Computed values

Compound	Symmetry	Theory	Result
Ti6C3ON2	#12	r2SCAN	average interband dielectric loss factor ε″ over the 800–2500 nm band 26
MgTi3N4	#65	r2SCAN	11 component of the elastic stiffness tensor in Voigt notation 517 GPa; 12 component of the elastic stiffness tensor in Voigt notation 135 GPa; 13 component of the elastic stiffness tensor in Voigt notation 123 GPa; 22 component of the elastic stiffness tensor in Voigt notation 529 GPa; 23 component of the elastic stiffness tensor in Voigt notation 123 GPa; 33 component of the elastic stiffness tensor in Voigt notation 544 GPa